Simulation summary

crystal & space group & system & method & static dielectric constant \\
\hline
C$_5$H$_{10}$ErNO$_8$ & P2$_1$, No. 4 & - & r²SCAN and r²SCAN+rVV10 & 6 \\
Ag$_3$AlGa$_2$O$_6$ & C2/m, No. 12 & +1% uniaxial strain along [001] & r2SCAN & 10 \\